Computed values

When holes in sulvanite Cu3NbS4 is calculated with r2SCAN+SOC, the Seebeck coefficient at 600 K (doping 1e+18 per cm³) is 695 μV/K, the Seebeck coefficient at 600 K (doping 1e+19 per cm³) is 497 μV/K, the Seebeck coefficient at 600 K (doping 1e+20 per cm³) is 304 μV/K and the Seebeck coefficient at 600 K (doping 1e+21 per cm³) is 134 μV/K.

We ran r2SCAN+SOC on As4Mg [P41212] and found that its valence spin splitting is 29 meV, its valence spin splitting coefficient α is 0.35 eV Å and its conduction spin splitting is 16 meV.

When O14S2Sm2Te2Zn [P-1] is calculated with r2SCAN, the hole mass (at 2° from a) is 1.9 m_e and the hole mass (at 16° from c) is 46 m_e.

We ran r2SCAN+rVV10 on AsSbSe2Sn4 [P2/m] and found that its states at the Fermi level is 0.57 per eV per atom.